Calculated properties

Formula & Symmetry & Theory & Result \\
\hline
HfCoCuAl & Pmm2 & r2SCAN & unit cell volume 57.26 Å³; number of formula units Z 1 \\
BaGdAgSe₃ & Cmcm & r2SCAN+rVV10 & cell volume (24 atoms) 647.5 Å³ \\
SrMnHf₂O₆ & Pmc2₁ & r2SCAN & volume of the unit cell (Z = 2) 261.2 Å³ \\
LaNb₃O₆ & P6̄2m & r2SCAN & unit cell volume (Z = 1) 136.2 Å³ \\